Computed values

We ran LDA on Ge7S3Se4 in R3m (remark: doubtful: the gap is so narrow that the bands may be inverted) and found that its mean electron mass is 0.11 m_e.
We ran r2SCAN on Cu2S2Sr in Pnma and found that its mean electron mass is 0.30 m_e.
When CaF6Se in C2/m is calculated with MS1, the mean electron mass is 1.43 m_e.
When Br2CdFK in P21/m is calculated with PBEsol, the mean electron mass is 0.39 m_e.
We ran r2SCAN on In2LiPaS6 in R3 and found that its mean electron mass is 9.80 m_e.
When ScWN3 in R3c is calculated with MVS, the mean electron mass is 0.61 m_e.
We ran r2SCAN+rVV10 on Ga5NP4 in Imm2 and found that its mean electron mass is 0.14 m_e.
When Al3As5Ba3 in R-3c is calculated with r2SCAN+rVV10, the mean electron mass is 3.90 m_e.